DFT results

When C12H13N2O8V in #2 is calculated with r2SCAN+rVV10, the energy above the convex hull is 180 meV/atom, the cohesive energy of the solid is 5.07 eV/atom and the density ρ is 1.77 g/cm^3. When ordered Cs0.5K1.5CuP in #6 is calculated with r2SCAN+rVV10, the energy above the convex hull is 17 meV/atom, the cohesive energy of the solid is 2.78 eV/atom and the density ρ is 3.35 g/cm^3.